First-principles data

At the r2SCAN+rVV10 level, cubic CaO(100) deposited on rhombohedral NaErS2(10-14) shows an ideal work of separation of 0.722 J/m², a closest atomic contact across the interface of 2.26 Å and an interface dipole potential step ΔV of -1.98 eV. According to HSE12, Nb4Zr [No. 166] has an electronic DOS in a window of about ±0.2 eV centered on the Fermi energy of 1.040 states/eV per atom. According to PBEsol with spin–orbit coupling, HfGe [Fm-3m] has a Drude plasma energy of 2.1 eV, an rms Fermi velocity of 0.42 ×10⁶ m/s, an ω_log of 12 meV, an Allen–Dynes root-mean-square phonon frequency ω_2 of 18 meV, a λ⟨ω²⟩ of 59 meV² and an energy below which phonons contribute 50% of the EPC constant λ of 10 meV. According to r2SCAN, Ba2NiSn3 [Fmmm] has a modulus of rigidity of 24.7 GPa, a Young's modulus E of 62.2 GPa, a Poisson ratio of 0.26, a density of 5.88 g/cc, a bulk modulus of elasticity of 41.1 GPa and a universal anisotropy index (5G_V/G_R + K_V/K_R − 6) of 0.29. According to HSE06, C6H4MoN6O8Zn2 [No. 121] has a calculated band-gap energy of 3.51 eV. At the r2SCAN level, Ru2NiSr6O12 [No. 12] shows a site-averaged Ni spin moment (incl. induced contributions) of 1.94 μ_B and a site-averaged Ru spin moment (incl. induced contributions) of 2.79 μ_B. According to r2SCAN+rVV10, Rb3Ce2ScS6 [C2/m] has an electric field gradient (EFG) V_zz at scandium nuclei of 0.36 ×10²¹ V/m², a η_Q(Sc) of 0.24, an absolute value of the nuclear quadrupole coupling constant of scandium of 1.91 MHz and a Sc NQR frequency ν_NQR (highest line) of 0.407 MHz. At the r2SCAN level, SnCu4Y [No. 216] (remark: elastically unstable) shows a C11 of 68.8 GPa, a C12 of 126 GPa and a C44 of 34.1 GPa. At the HSE06 level, MnCdCsCl6 [No. 5] shows a calculated band-gap energy of 2.04 eV. According to r2SCAN, LiSr2CN2I3 [No. 227] has an ε_∞ of 3.83, an ionic dielectric constant of 7.18, a refractive index (RI) of 1.96, a n_max − n_min of 0.000, an optical reflectivity at photon energies below E_g of 0.105 and an optical polarizability of 26.1 Å³ per formula unit. According to HSE06, Rh2Ni3 [Immm] (-1% biaxial strain in the (100) plane) has an average volume per atom of 12.4 A^3/atom. According to LDA, AuPdCaP2 [No. 119] has an E_form of -0.70 eV per atom.